Compound	Symmetry	Theory	Remark	Result
trigonal AlGeTe3	#162	r²SCAN with spin–orbit coupling	The undoped crystal's own electrons and holes change the coefficient by 10 μV/K or more up to 10¹⁸ per cm³ at 900 K, and the second set's often at heavier doping and lower temperature too. Those values hang on the gap, and on giving electrons and holes the same relaxation time. r2SCAN usually makes a gap too narrow. HSE06 gives these bands a gap of 1.39 eV	undoped conductivity over relaxation time (a, 600 K) 0.00014 ×10¹⁸ per Ω m s; undoped conductivity over relaxation time (a, 900 K) 0.012 ×10¹⁸ per Ω m s; undoped conductivity over relaxation time (c, 600 K) 4.6e-05 ×10¹⁸ per Ω m s; undoped conductivity over relaxation time (c, 900 K) 0.0054 ×10¹⁸ per Ω m s
tetragonal Ti2YGe2	#139	r2SCAN	-	mean spins with what they induce (Ti) 0.90 μB